First-principles data

BaVH6 (R-3, #148) | DFT (PBEsol) | density of states within about 0.2 eV of the Fermi level: 0.758 states/eV per atom | spin polarisation near the Fermi level: 94.09 % | largest spin moment on one atom: 1.105 μB
(11-20)-oriented YCuP surface (P-6m2, #187), 9.7 Å thick | hybrid DFT (HSE06) (remark: doubtful: it includes the strain energy of another functional's geometry) | surface energy: 1.52 J/m2
BaOsF6 (R-3), (11-20) surface, 7.5 Å film | hybrid DFT (HSE06) | magnetic moment: 0.25 μB/atom
Co5NiSe8 (I-4m2, #119) | r²SCAN+rVV10 | density of states within about 0.4 eV of the Fermi level: 0.612 states/eV per atom
HfZr3Mo2Si4 (Immm, #71) | DFT (r2SCAN) | density: 7.396 g/cm³ | mean distance to the nearest neighbour: 2.558 Å | lattice constant a: 7.566 Å | lattice constant b: 9.469 Å | lattice constant c: 9.481 Å
NpBr4Cl2 (P-1, #2) | r²SCAN+rVV10 | energy above hull: 71 meV/atom | cohesive energy: 3.20 eV/atom | density: 4.68 g/cm³ | formation energy with spin-orbit coupling: -1.313 eV/atom
TmBi (Fm-3m) | hybrid DFT (HSE06) | undoped Seebeck coefficient (300 K): -5 μV/K | undoped Seebeck coefficient (600 K): -11 μV/K | undoped Seebeck coefficient (900 K): -15 μV/K
SrPd2InGa2 (P-3m1) | DFT (r2SCAN) | formation energy: -0.64 eV/atom